Formula & Symmetry & Functional & Result \\
\hline
Zr$_{6}$Al$_{2}$P & P-62m, hexagonal & r2SCAN & interband contribution to ε$_{2}$ at 0.5 eV 43; interband contribution to ε$_{2}$ at 0.75 eV 29; interband contribution to ε$_{2}$ at 1 eV 37; interband contribution to ε$_{2}$ at 1.25 eV 31; interband contribution to ε$_{2}$ at 1.5 eV 32; interband contribution to ε$_{2}$ at 2 eV 18 \\
Cu$_{2}$Au$_{8}$Al & C2/m, monoclinic & r2SCAN & interband contribution to ε$_{2}$ at 3 eV 8.3; interband contribution to ε$_{2}$ at 5 eV 5.0 \\
Ba$_{3}$Cu$_{2}$Ag$_{4}$ & C2/m, monoclinic & r2SCAN & interband contribution to ε$_{2}$ at 3 eV 5.5; interband contribution to ε$_{2}$ at 5 eV 3.2 \\
La$_{3}$Ni$_{2}$Si$_{3}$ & Cmcm, orthorhombic & r2SCAN & interband contribution to ε$_{2}$ at 0.5 eV 52; interband contribution to ε$_{2}$ at 0.75 eV 39; interband contribution to ε$_{2}$ at 1 eV 26; interband contribution to ε$_{2}$ at 1.25 eV 20; interband contribution to ε$_{2}$ at 1.5 eV 19; interband contribution to ε$_{2}$ at 2 eV 17 \\